Pm-3n W(100) on P42/mnm Bi2MgO6(100) by r2SCAN+rVV10 with HSE06 band edges (remark: this method failed a lab check: a barrier's change between two metals on one substrate) => barrier height Φ<sub>Bn</sub> -1.32 eV, barrier height Φ<sub>Bp</sub> 2.38 eV
ScSe (100) (Fm-3m) contact on Rb<sub>2</sub>Se (110) (Fm-3m) by r2SCAN+rVV10 with HSE06 band edges (remark: this method failed a lab check: a barrier's change between two metals on one substrate) => barrier height Φ<sub>Bn</sub> 0.168 eV, barrier height Φ<sub>Bp</sub> 2.46 eV
YRh on top of diamond (111) by r2SCAN with HSE06 band edges (remark: this method failed its lab check) => barrier height Φ<sub>Bn</sub> 4.69 eV, barrier height Φ<sub>Bp</sub> 0.60 eV
Pb (100) (Fm-3m) contact on Mg<sub>3</sub>BN<sub>3</sub> (10-12) (P6<sub>3</sub>/mmc) by r2SCAN+rVV10 with HSE06 band edges (remark: this method failed a lab check: a barrier's change between two metals on one substrate) => barrier height Φ<sub>Bn</sub> 0.78 eV, barrier height Φ<sub>Bp</sub> 1.80 eV
Ta<sub>2</sub>B on top of Ga<sub>2</sub>AsP (110) by r2SCAN with HSE06 band edges (remark: this method failed its lab check) => barrier height Φ<sub>Bn</sub> 0.94 eV, barrier height Φ<sub>Bp</sub> 0.87 eV
monolayer HfSe<sub>2</sub> in contact with Bi (0001) by r2SCAN+rVV10 with HSE06 band edges (remark: this method failed a lab check: a barrier's change between two contacts, against spectra) => barrier height Φ<sub>Bn</sub> 0.191 eV, barrier height Φ<sub>Bp</sub> 0.946 eV
Zn (0001)/X1 oxyorthosilicate-type La<sub>2</sub>SiO<sub>5</sub> (−101) interface by r2SCAN+rVV10 with HSE06 band edges => barrier height Φ<sub>Bn</sub> 2.47 eV
HfB<sub>12</sub> (110) (Fm-3m) contact on Y<sub>3</sub>TaO<sub>7</sub> (100) (C222<sub>1</sub>), lattice match 2 by r2SCAN+rVV10 with HSE06 band edges (remark: this method failed a lab check: a barrier's change between two metals on one substrate) => barrier height Φ<sub>Bn</sub> 1.36 eV, barrier height Φ<sub>Bp</sub> 3.70 eV
Rh<sub>2</sub>Si on top of BAs (110) by r2SCAN with HSE06 band edges (remark: this method failed a lab check: a barrier's change between two contacts on one III–V crystal; this method failed a lab check: a barrier's change between two nitrides or other such compounds on Si or Ge) => barrier height Φ<sub>Bn</sub> 1.39 eV, barrier height Φ<sub>Bp</sub> 0.368 eV
Nb<sub>3</sub>Ge (111) (Pm-3n) contact on MgI<sub>2</sub> (0001) (P-3m1) by r2SCAN+rVV10 with HSE06 band edges (remark: this method failed a lab check: a barrier's change between two metals on one substrate) => barrier height Φ<sub>Bn</sub> 0.35 eV, barrier height Φ<sub>Bp</sub> 3.79 eV
Ti<sub>2</sub>GaC (0001) (P6<sub>3</sub>/mmc) contact on SiO<sub>2</sub> (10-10) (P3<sub>2</sub>21) by r2SCAN+rVV10 with HSE06 band edges (remark: this method failed a lab check: a barrier's change between two metals on one substrate) => barrier height Φ<sub>Bn</sub> 2.42 eV, barrier height Φ<sub>Bp</sub> 5.44 eV
Hf<sub>3</sub>Rh<sub>5</sub> on top of 6H-SiC (000-1) by r2SCAN with HSE06 band edges (remark: this method failed its lab check) => barrier height Φ<sub>Bn</sub> 0.96 eV, barrier height Φ<sub>Bp</sub> 1.95 eV
TaTe<sub>4</sub> (110) (P4/mcc) contact on GaBO<sub>3</sub> (10-14) (R-3c) by r2SCAN+rVV10 with HSE06 band edges (remark: this method failed a lab check: a barrier's change between two metals on one substrate) => barrier height Φ<sub>Bn</sub> 2.01 eV, barrier height Φ<sub>Bp</sub> 4.30 eV
WGe<sub>2</sub> on top of InAlP<sub>2</sub> (001) by r2SCAN with HSE06 band edges (remark: this method failed a lab check: a barrier's change between two contacts on one III–V crystal; this method failed a lab check: a barrier's change between two nitrides or other such compounds on Si or Ge) => barrier height Φ<sub>Bn</sub> 1.15 eV, barrier height Φ<sub>Bp</sub> 1.09 eV
Mg<sub>2</sub>La on top of ZnO (10-10) by r2SCAN with HSE06 band edges (remark: this method failed its lab check) => barrier height Φ<sub>Bn</sub> -0.34 eV, barrier height Φ<sub>Bp</sub> 2.84 eV
Sb (0001)/GeO<sub>2</sub> (0001) (quartz type) interface by r2SCAN+rVV10 with HSE06 band edges => barrier height Φ<sub>Bn</sub> 0.30 eV
Ni(001) on Al-ended LiAlO2(101) (γ-LiAlO2 structure) by r2SCAN+rVV10 with HSE06 band edges => barrier height Φ<sub>Bn</sub> 3.24 eV
VGe<sub>2</sub> on top of AlGaAs<sub>2</sub> (001) by r2SCAN with HSE06 band edges (remark: this method failed its lab check) => barrier height Φ<sub>Bn</sub> 0.95 eV, barrier height Φ<sub>Bp</sub> 0.79 eV
Sc5Si3 on Si(110), with segregated Mg by r2SCAN with HSE06 band edges (remark: this method failed its lab check) => barrier height Φ<sub>Bn</sub> 0.22 eV, barrier height Φ<sub>Bp</sub> 0.90 eV
C2/m Ni3Sn4(001) on Fm-3m MgO(100) by r2SCAN+rVV10 with HSE06 band edges (remark: this method failed a lab check: a barrier's change between two metals on one substrate) => barrier height Φ<sub>Bn</sub> 2.68 eV, barrier height Φ<sub>Bp</sub> 4.01 eV
V<sub>6</sub>C<sub>5</sub> (0001) (P3<sub>1</sub>12) contact on SnSe<sub>2</sub> (0001) (P-3m1) by r2SCAN+rVV10 with HSE06 band edges (remark: this method failed a lab check: a barrier's change between two metals on one substrate) => barrier height Φ<sub>Bn</sub> 0.26 eV, barrier height Φ<sub>Bp</sub> 1.01 eV
K (110)/olivine-type BeAl<sub>2</sub>O<sub>4</sub> (100) interface by r2SCAN+rVV10 with HSE06 band edges => barrier height Φ<sub>Bn</sub> 3.66 eV
monolayer MoSe<sub>2</sub> in contact with TiS<sub>2</sub> by r2SCAN+rVV10 with HSE06 band edges (remark: this method failed a lab check: a barrier's change between two contacts, against spectra) => barrier height Φ<sub>Bn</sub> 1.72 eV, barrier height Φ<sub>Bp</sub> 0.085 eV
V (110)/B-type pentoxide-type Ta<sub>2</sub>O<sub>5</sub> (111) interface by r2SCAN+rVV10 with HSE06 band edges => barrier height Φ<sub>Bn</sub> 0.49 eV
Pd (001)/trigonal boria-type B<sub>2</sub>O<sub>3</sub> (01−11) interface by r2SCAN+rVV10 with HSE06 band edges => barrier height Φ<sub>Bn</sub> 3.68 eV
Na (110)/Sr-ended orthorhombic perovskite-type SrZrO<sub>3</sub> (101) interface by r2SCAN+rVV10 with HSE06 band edges => barrier height Φ<sub>Bn</sub> 1.32 eV
Cu on top of Ga<sub>2</sub>AsP (110) by r2SCAN with HSE06 band edges (remark: this method failed a lab check: a barrier's change between two contacts on one III–V crystal; this method failed a lab check: a barrier's change between two nitrides or other such compounds on Si or Ge) => barrier height Φ<sub>Bn</sub> 1.00 eV, barrier height Φ<sub>Bp</sub> 0.81 eV
Ag (100) (Fm-3m) contact on BiS<sub>2</sub> (10-1) (C2/m) by r2SCAN+rVV10 with HSE06 band edges (remark: this method failed a lab check: a barrier's change between two metals on one substrate) => barrier height Φ<sub>Bn</sub> 0.559 eV, barrier height Φ<sub>Bp</sub> 0.867 eV
Ag (111) (Fm-3m) contact on KAlF<sub>4</sub> (001) (P4/mbm) by r2SCAN+rVV10 with HSE06 band edges (remark: this method failed a lab check: a barrier's change between two metals on one substrate) => barrier height Φ<sub>Bn</sub> 5.53 eV, barrier height Φ<sub>Bp</sub> 4.16 eV
HfRu on Ge(001) by r2SCAN with HSE06 band edges (remark: this method failed its lab check) => barrier height Φ<sub>Bn</sub> 0.53 eV, barrier height Φ<sub>Bp</sub> 0.12 eV
Ni<sub>3</sub>Se<sub>2</sub> (01-12) (R32) contact on AgInSe<sub>2</sub> (110) (I-42d) by r2SCAN+rVV10 with HSE06 band edges (remark: this method failed a lab check: a barrier's change between two metals on one substrate) => barrier height Φ<sub>Bn</sub> -0.16 eV, barrier height Φ<sub>Bp</sub> 1.05 eV
Sr (111)/fluorite-type CaF<sub>2</sub> (111) interface by r2SCAN+rVV10 with HSE06 band edges => barrier height Φ<sub>Bn</sub> 1.58 eV